## Li₁₇Sr₆Si₆ in Fm-3m
r2SCAN meta-GGA results
remark: the magnetic order is undecided
magnetic moment per atom: 0.02 Bohr magnetons per atom

## Li2SrP4O12 in C2
HSE06 hybrid DFT results
computed bandgap energy: 7.18 eV

## high cristobalite (SiO₂), (111) plane strained biaxially by +1%
non-SCC DFTB (tight binding) results
wavenumber of the lowest-lying optical phonon at the Brillouin zone centre (negative if imaginary): -83.44 cm^-1

## KSc(CO₃)₂ in R-3
r2SCAN meta-GGA results
computed bandgap energy: 4.36 eV

## LaAlF6 in C2/m
HSE06 hybrid DFT results
computed bandgap energy: 8.47 eV

## CrZnSbTe in P6₃mc
r2SCAN meta-GGA results
remark: the magnetic order is undecided
magnetic moment per atom: 0.76 Bohr magnetons per atom

## chalcopyrite CuGaTe₂
HSE06 hybrid DFT results
computed bandgap energy: 1.33 eV
experiment: band gap = 1.24 eV (300 K, p-type)

## D022-TiGa3 in I4/mmm, +0.5% biaxial strain in the (001) plane
rev-vdW-DF2 results
electronic density of states near the Fermi level (within about 0.2 eV): 0.380 states/eV per atom
mean magnitude of the group velocity on the Fermi surface: 5.308 10⁵ m/s
E_strain: 0.524 meV per atom
avg. in-plane stress (+ = tension): 1.251 GPa

## CsPd₄Si₄ in I4/m
r2SCAN+rVV10 results
mass per unit volume: 6.70 g/cc
ΔE vs. competing phases: 45 meV per atom
E_coh: 4.66 eV atom⁻¹
D(EF): 0.15 per eV per atom

## ZrCuSiAs in P4/nmm
r2SCAN+rVV10 results
average volume per atom: 16.0 Å3/atom

## CaZrO₃ in P3m1, (11-20) slab, 5.3 Å thin film
GGA-PBEsol results
E_vac − E_CBM: 1.61 eV

## Na₅MgSnSb in R3m
r2SCAN+rVV10 results
E_f: -0.39 eV atom⁻¹

## Rb₄HfS₄ in P-42₁c
GGA-PBE results
average volume per atom: 35.8 Å3/atom

## Ag₂CoSe₂ in Ibam, double counting: fixed, kelvin: 600
PBEsol+DMFT at 600 K with a fixed double counting results
relative DMFT spectral weight of the magnetic ions at the poorer gap edge (taken as 0 for no gap or a gap set by a wide band): 0.0 %

## TaNi2 in Fd-3m
r2SCAN meta-GGA results
bulk modulus B0: 241 GPa

## kesterite Cu₂NiSnS₄
r2SCAN+rVV10 results
mass per unit volume: 4.78 g/cc
E_coh: 4.04 eV atom⁻¹